F-43m GaAs(110) on F-43m ZnSe(110) by r2SCAN+rVV10 with HSE06 band edges (remark: this method missed its lab check) => conduction offset (film less substrate) -0.01 eV; vs experiment: the interface of ZnSe with GaAs: conduction band offset = 0.26 eV (in size, (001) face, ZnSe on GaAs(001), Zn-rich interface, photoemission)
Fm-3m YN(100) on P-4m2 AlInP2(001) [zincblende (100)] by r2SCAN+rVV10 with HSE06 band edges => conduction offset (film less substrate) -1.76 eV